First-principles data

* scheelite-type YVO4 (space group I41/a), Ni substituting for V, 10% Ni: GAM (remark: doubtful: the cells may be in different spin or electronic states, so their differences needn't come from the stated change) total spin moment m_s of the cell 2.999 μ_B, maximum atom-resolved spin moment 1.341 μ_B